When TeO3 in Pna21 is calculated with r²SCAN, the electron effective mass along the a axis is 0.38 mₑ, the effective mass of electrons along the crystallographic b axis is 0.40 mₑ and the effective mass of electrons along the crystallographic c axis is 0.47 mₑ.

When ZrTiS6 in #6 is calculated with r²SCAN+rVV10, the dNN(S–S) is 2.03 Å, the dNN(Ti–S) is 2.49 Å and the dNN(Zr–S) is 2.57 Å.

We ran r²SCAN on Na6ZnSn2 in #12 and found that its elastic stiffness C44 is 6.4 GPa, its elastic stiffness C55 is 9.4 GPa, its elastic stiffness C66 is 14.9 GPa, its elastic stiffness C15 is 1.8 GPa, its elastic stiffness C25 is -4.3 GPa and its elastic stiffness C35 is 7.7 GPa.

We ran r²SCAN on a (0001)-oriented surface of YPt2In in #194 (terminated by half a layer of In, with Pt beneath) and found that its E_surf is 1.44 J/m^2.